{"compound": "K3LiSiO4", "space_group": "C2", "method": "DFT-PBE", "total spin moment [μB per formula unit]": 0.00}
{"compound": "Ti3Ni16Ru4P6", "space_group": "C2", "method": "DFT-r2SCAN", "total spin moment [μB per formula unit]": 0.00}
{"compound": "HfNbNi2Si4", "space_group": "P4mm", "method": "DFT (LDA)", "remark": "doubtful", "total spin moment [μB per formula unit]": 0.00}
{"compound": "SnVAsO6", "space_group": "P312", "method": "PBEsol+SOC", "remark": "not the ground state", "total spin moment [μB per formula unit]": 1.88}
{"compound": "MnSn2O6", "space_group": "P42/mnm", "method": "DFT-r2SCAN", "total spin moment [μB per formula unit]": 3.00}
{"compound": "GeSiSe4", "space_group": "I-4", "method": "DFT-r2SCAN", "total spin moment [μB per formula unit]": 0.00}
{"compound": "KAsO2 (potassium arsenite)", "space_group": "Cc", "method": "DFT-r2SCAN", "total spin moment [μB per formula unit]": 0.00}
{"compound": "Hf3V3C5N", "space_group": "P4/mmm", "method": "optB88-vdW", "remark": "doubtful; another spin order may be lower", "total spin moment [μB per formula unit]": 0.66}
{"compound": "As4Te3S3", "space_group": "Pmc21", "method": "r2SCAN+rVV10", "total spin moment [μB per formula unit]": 0.00}
{"compound": "KNa7Ni2O6", "space_group": "C2/m", "method": "PBE+U", "total spin moment [μB per formula unit]": 0.00}
{"compound": "BiIn3Te6", "space_group": "P1", "method": "r2SCAN+rVV10", "total spin moment [μB per formula unit]": 0.00}
{"compound": "NiF3 (nickel trifluoride)", "space_group": "Pm-3m", "method": "DFT-r2SCAN", "remark": "another spin order may be lower", "total spin moment [μB per formula unit]": 1.0}